r2SCAN meta-GGA run on CaAgSe2 (P4/mmm) finished: shear modulus G = 25.9 GPa, modulus of elasticity = 67.7 GPa, negative ratio of transverse to axial strain = 0.31, ρ = 5.40 g/cm³, bulk modulus under hydrostatic loading = 59.1 GPa, universal anisotropy = 1.7
r2SCAN+U run on LiCrMo2O8 (P-1), at 300 K finished: lattice thermal conductivity along the a axis within a single 100 nm grain = 1.7 W/mK, κL along b in a single 100 nm grain = 1.6 W/mK, κL ∥ c (within one 100 nm grain) = 1.5 W/mK
r2SCAN+rVV10 with HSE06 band edges run on AsTeSe (C2/m), missing As atom (v_As) (remark: further charges may be stable) finished: acceptor ionization energy (0/-) = 0.00 eV, transition level ε(0/-) measured down from the CBM = 0.65 eV, transition level ε(-/3-) measured from the VBM = 0.02 eV, transition level ε(-/3-) measured down from the CBM = 0.63 eV
r2SCAN+U run on Tl2PbNpF8 (I-4m2) finished: Pb 6p electron count per atom (filled states) = 0.6, centroid of the occupied Pb 6p PDOS (E_VBM = 0) = -4.27 eV, Np 6d electron count per atom (filled states) = 1.1, centroid of the occupied Np 6d PDOS (E_VBM = 0) = -4.60 eV, Np 5f electron count per atom (filled states) = 3.6, centroid of the occupied Np 5f PDOS (E_VBM = 0) = -1.00 eV